First-principles data

At the r2SCAN+rVV10 level, the Ba2TeF2 (001) surface (I4/mmm, #139) (top layer a half layer of Te, then Ba, from the bulk band edges) shows a surface EA of 3.28 eV. At the r²SCAN level, PdMnAs (P-62m, #189) (remark: without LO-TO splitting) shows a maximum zone-center phonon frequency (no LO-TO splitting) of 223 1/cm. According to r2SCAN+rVV10, PbCuSeTe (Pmn21, #31) has a density ρ of 7.207 g/cm^3, an average nearest-neighbor distance ⟨d_NN⟩ of 2.548 angstrom, a unit-cell edge length a of 4.229 angstrom, a b lattice parameter of 10.44 angstrom, a c-axis length of 4.984 angstrom and a mean distance between the copper site and the 3 closest atoms of 2.364 angstrom. According to r²SCAN, CuSc2Se (Cmcm, #63) has an unscreened plasma frequency of 3.10 eV, a Fermi-surface rms average of v_F of 3.69 ×10⁵ m/s, a figure of merit ρ_0λ of 19.5 ×10⁻¹⁶ Ω m², a smallest principal plasma frequency of 1.84 eV, a maximum Drude plasma frequency of 3.88 eV and an electrical resistivity times electron mean free path (ρ·λ) for transport along the best axis of 12.8 ×10⁻¹⁶ Ω m². According to r2SCAN+rVV10, ordered CdTe0.2Se0.8 (P3m1, #156) (T = 300 K) has a lattice thermal conductivity along the a axis of 3.4 W/(m K), a b-direction phonon thermal conductivity k_ph of 3.4 W/(m K) and a lattice thermal conductivity along the c axis of 2.5 W/(m K). According to r2SCAN+rVV10, melt-quenched amorphous Ge–Te–Se (8 at.% Ge, 20 at.% Te and 72 at.% Se) (remark: a learned potential made the glass) has a density ρ of 4.62 g/cm^3. According to r²SCAN, double perovskite BiNaCs2F6 has an energy above the hull (EAH) of 0.0 meV atom⁻¹, a cohesive energy of 3.86 eV/atom, a density ρ of 5.30 g/cm^3 and a formation energy with SOC of -2.804 eV/atom. At the r²SCAN level, PtCa2Ba (Cmcm, #63) shows a C44 of 10.2 GPa, a C55 of 17.0 GPa and a C66 of 13.9 GPa. According to HSE06, Ni4Rh7Ir (P-1) has a computed E_g of 0.00 eV. At the PBEsol level, GaAl3Sr2S4Se4 (Pm, #6) shows a bulk modulus K of 37 GPa. According to r²SCAN, NbNiGa (F-43m) (at 300 K) has a third-order force as a percentage of the second-order force for classical thermal displacements of 12, a four-phonon percentage of the total scattering rate of heat-carrying phonons of 6 and an off-diagonal contribution to lattice thermal conductivity in percent of 0.00. At the r²SCAN level, Ga3PtSc3Ge2 (P-62m, #189) shows a ρ × λ (worst axis) of 22.2 ×10⁻¹⁶ Ω m². At the r²SCAN level, antiperovskite SnCo3C shows an unscreened free-carrier plasma energy ħω_p of 2.69 eV, an energy of the lowest plasmon mode of 16.41 eV, a percentage of solar radiation absorbed by an opaque slab of 53 %, a visible transmittance T_vis at a film thickness of 10 nm of 29 % and a mean imaginary part of the interband dielectric function from 800 to 2500 nm of 25. At the SOGGA level, AuSrGe3 (I4mm, #107) shows a V/N of 20.9 Å3/atom. According to r2SCAN+rVV10, a cubic NdSe(100)/orthorhombic HfSi2(010) stack has a work of separation W_sep of 2.29 J m⁻², a d_min (film–substrate) of 2.84 angstrom and a junction contact potential of -2.61 eV. At the r²SCAN level, Pd8Mg2As (Immm, #71) shows a number of 4d electrons per palladium atom in filled states of 9.4, a Pd 4d-band center vs. E_F (occupied states) of -2.66 eV, a number of 4s electrons per arsenic atom in filled states of 1.6, an As 4s-band center vs. E_F (occupied states) of -12.10 eV, a number of 4p electrons per arsenic atom in filled states of 3.3 and an As 4p-band center vs. E_F (occupied states) of -4.88 eV. At the r²SCAN level, Al4Ga2Ba (Cmmm, #65) shows an imaginary part of the interband dielectric function at 0.5 eV of 65, an imaginary part of the interband dielectric function at 0.75 eV of 38, an imaginary part of the interband dielectric function at 1 eV of 44, an imaginary part of the interband dielectric function at 1.25 eV of 38, an imaginary part of the interband dielectric function at 1.5 eV of 40 and an imaginary part of the interband dielectric function at 2 eV of 33. At the r²SCAN level, TaSc2C2Br (P-3m1, #164) shows a V/N of 14.6 Å3/atom. At the PBEsol level, Pd2Rh4Ru (R-3m, #166) shows a ΔE_f of 0.03 eV/atom. At the r²SCAN level, the BiAl4Sb3 (102) surface (I-42m, #121) shows an E_surf of 0.60 J m⁻². According to r²SCAN, the Rh2ErSi2 (001) surface (I4/mmm, #139) (top layer a half layer of Er, then Si) has a work function Φ of 2.94 eV. At the r2SCAN+rVV10 level, ordered Sr0.625Ca0.375Te (R-3m, #166) (T = 600 K) shows a lattice thermal conductivity κ_L of 2.8 W/(m K), a κ_lat without phonon-isotope scattering of 2.8 W/(m K), a phonon thermal conductivity κ_ph in grains of size 100 nm of 2.2 W/(m K), a lattice heat diffusivity of 2.4 mm²/s, an isochoric heat capacity Cv of 1.17 MJ/(m³ K) and a heat-capacity-weighted anharmonic phonon linewidth as a percentage of frequency of 2.9. According to HSE06, C16H12BrN3S (P-1, #2) has a computed E_g of 1.60 eV. At the r2SCAN shifted to the HSE06 gap level, Er3SiO10Se2F (Pnna, #52) (remark: 4f levels left out) shows a photon energy at which the direct absorption coefficient reaches 1 μm⁻¹ of 5.80 eV, a computed optical absorption onset relative to E_g of 0.03 eV, a photon energy at which the direct absorption coefficient reaches 10 μm⁻¹ of 5.97 eV, a direct absorption coefficient at 589 nm of 0.00 per μm and an ideal PCE at 0.5 μm absorber thickness (direct transitions only) of 0.0 %.